According to r2SCAN, Cs$_{2}$AgAl$_{3}$F$_{12}$ (R$\bar{3}$m) has an EFG tensor eigenvalue V$_{zz}$ for Al of -2.67 ×10²¹ V/m², an asymmetry parameter of the electric field gradient at Al of 0.04, an Al NQCC (absolute value) of 9.47 MHz and a highest zero-field quadrupole resonance frequency of the Al nuclei of 2.84 MHz.

According to r2SCAN, CaMgZnGa2 (I-4m2) has an EFG tensor eigenvalue V$_{zz}$ for Ca of 1.41 ×10²¹ V/m², an asymmetry parameter of the electric field gradient at Ca of 0.00, a Ca NQCC (absolute value) of 1.39 MHz, a highest zero-field quadrupole resonance frequency of the Ca nuclei of 0.297 MHz, an EFG tensor eigenvalue V$_{zz}$ for Mg of -0.72 ×10²¹ V/m² and an asymmetry parameter of the electric field gradient at Mg of 0.00.

According to r2SCAN, Ag$_{6}$ZnSn (P$\bar{1}$) has an EFG tensor eigenvalue V$_{zz}$ for Zn of 5.64 ×10²¹ V/m², an asymmetry parameter of the electric field gradient at Zn of 0.02, a Zn NQCC (absolute value) of 16.6 MHz, a highest zero-field quadrupole resonance frequency of the Zn nuclei of 4.99 MHz, an EFG tensor eigenvalue V$_{zz}$ for Sn of 9.54 ×10²¹ V/m² and an asymmetry parameter of the electric field gradient at Sn of 0.04.

According to r2SCAN, Nb$_{2}$CoIr$_{9}$ (P4/mmm) has an EFG tensor eigenvalue V$_{zz}$ for Nb of -0.73 ×10²¹ V/m², an asymmetry parameter of the electric field gradient at Nb of 0.00, a Nb NQCC (absolute value) of 5.65 MHz, a highest zero-field quadrupole resonance frequency of the Nb nuclei of 0.941 MHz, an EFG tensor eigenvalue V$_{zz}$ for Co of -5.03 ×10²¹ V/m² and an asymmetry parameter of the electric field gradient at Co of 0.00.